[r²SCAN with HSE06 band edges] crystalline Hf3ZrC4 on amorphous HfO2 with 4.5 O/nm² between them (remark: a learned potential made the glass; doubtful): p-type Schottky barrier height = 4.561 eV
[r2SCAN] ScAlO₃ (R3̄), at T = 600 K: cubic anharmonic force as a percentage of the harmonic force at classical thermal displacements = 17, percent 4-phonon contribution to τ⁻¹ of heat-carrying phonons = 7, wave-like tunneling share of κ_L in percent = 14
[r2SCAN] NbCuZnIn (Pmmm): K_0 = 134 GPa
[r²SCAN+rVV10] NbMoSe₅ (P2₁/m): per-atom electron population of the occupied Nb(4d) states = 4.1, per-atom electron population of the occupied Mo(4d) states = 5.1, E_F-referenced center of mass of the occupied Mo 4d partial DOS = -3.17 eV, per-atom electron population of the occupied Se(4p) states = 4.2, E_F-referenced center of mass of the occupied Se 4p partial DOS = -3.92 eV